Simulation summary

Task: estimate the r2SCAN+rVV10 result for MnGa2TeSe3 (P1, no. 1).
Answer: mean field temperature 25 K and Curie Weiss temperature -48 K

Q: What does r2SCAN+rVV10 give for copper indium selenide (I-42m, no. 121)?
A: The mean on site force constant (Cu) is 103 N/m, the mean on site force constant (In) is 129 N/m and the mean on site force constant (Se) is 129 N/m.

Task: estimate the DFT (r2SCAN) result for Cu2HgGeSeS3(010) surface (Cm, no. 8) (remark: on (010), next to Cu, Hg and S).
Answer: energy of H2's fragments side by side in r2SCAN 0.04 eV

Q: What does r2SCAN+U+rVV10 give for francisite-type BiCu3O2(SeO3)2Br?
A: The magnetisation is 0.16 T.

Q: What does DFT (r2SCAN) give for Cu2Sb-type manganese aluminum germanide(001) surface?
A: The work function is 4.7 eV.

Task: estimate the r2SCAN+U result for CuMnOsO6 (P-31c, no. 163).
Answer: nearest neighbours (Mn–O) 1.90 Å, nearest neighbours (Os–O) 1.91 Å and nearest neighbours (Cu–O) 2.08 Å

Q: What does DFT (r2SCAN) give for Sc5SbSe5 (C2/m, no. 12)?
A: The bulk modulus is 69 GPa.

Q: What does r2SCAN+rVV10+SOC give for Ga2AlB2P5 (R3m, no. 160)?
A: The energy of formation is -0.3 eV/atom.